Computed values

PBEsol on HSE06 bands + SOC predicts that electrons in 2H-tungsten ditelluride (#194) (remark: Along at least one direction, the mobility isn't converged) has a transport effective mass along the a axis at 300 K of 0.43 mₑ and a m*_cond (∥ c, 300 K) of 0.55 mₑ.